Simulation summary

formula & theory & Be K-edge XANES first-peak cross section (BSE) [Mb] \\
\hline
stannite Cu₂BeSnS₄ & the Bethe-Salpeter equation for an X-ray absorption spectrum (on r2SCAN's bands) & 7.90 \\